{"compound": "AuZn2Ag", "space_group": "P4/mmm, no. 123", "method": "LDA", "cell volume [Å³]": 58.67, "number of atoms in the cell": 4, "volume per atom [Å³]": 14.67}
{"compound": "HfV2Si3C6", "space_group": "P31m, no. 157", "method": "MACE-MPA-0 (machine-learned potential)", "conventional cell volume [Å³]": 139.1, "number of atoms in the cell": 12}
{"compound": "Zr2TiPb2C2", "space_group": "R-3m, no. 166", "method": "r2SCAN", "conventional cell volume (hexagonal axes) [Å³]": 379.9, "number of atoms in the cell": 21, "volume per atom [Å³]": 18.09}
{"compound": "NdBi2O4I", "space_group": "P4/mmm, no. 123", "method": "PBE", "unit cell volume [Å³]": 158.1, "number of formula units Z": 1}
{"compound": "Th6RuSi2", "space_group": "I4/mcm, no. 140", "method": "r2SCAN", "volume of the conventional unit cell (36 atoms) [Å³]": 952.2}
{"compound": "Ca8ZrTi7O24", "space_group": "I4/m, no. 87", "method": "HSE06", "unit-cell volume [Å³]": 909.6, "number of formula units Z": 2, "volume per atom [Å³]": 11.37}
{"compound": "Cd2Zn4S5Se", "space_group": "R3m, no. 160", "method": "PET-OMAD-S (machine-learned potential)", "volume of the conventional unit cell (hexagonal axes, 36 atoms) [Å³]": 774.3}
{"compound": "MnNi4", "space_group": "I4/m, no. 87", "method": "r2SCAN", "unit cell volume (10 atoms) [Å³]": 111.2}
{"compound": "InB3P2Sb2", "space_group": "R3m, no. 160", "method": "PBE", "volume of the unit cell (hexagonal axes, 24 atoms) [Å³]": 443.4}
{"compound": "La2SmAg", "space_group": "I4/mmm, no. 139", "method": "MACE-MPA-0 (machine-learned potential)", "remark": "not the ground state", "volume of the unit cell (16 atoms) [Å³]": 502.6, "volume per atom [Å³]": 31.41}
{"compound": "ZrCoNiZn", "space_group": "F222, no. 22", "method": "PBEsol", "remark": "doubtful: it relaxed to a cell whose proportions differ from the given one's by over 8%", "unit-cell volume [Å³]": 214.3, "number of formula units Z": 4}
{"compound": "Mg2Pb3S4Se", "space_group": "Imm2, no. 44", "method": "PET-OMAD-S (machine-learned potential)", "cell volume V [Å³]": 601.8, "number of formula units Z": 2}
{"compound": "Sr3Si2P4", "space_group": "C2/c", "method": "PBEsol", "unit cell volume [Å³]": 876.6, "number of atoms in the cell": 36, "volume per atom [Å³]": 24.35}
{"compound": "Hf3Ta2WN6", "space_group": "P3m1, no. 156", "method": "SOGGA", "unit cell volume [Å³]": 128.3, "number of formula units Z": 1}
{"compound": "Fe3PdPtNi7", "space_group": "Pmmm", "method": "r2SCAN+rVV10", "unit cell volume [Å³]": 139.6, "number of formula units Z": 1}
{"compound": "RbNp2Cl8", "space_group": "P-1, no. 2", "method": "r2SCAN+rVV10", "cell volume [Å³]": 283.4, "number of formula units Z": 1}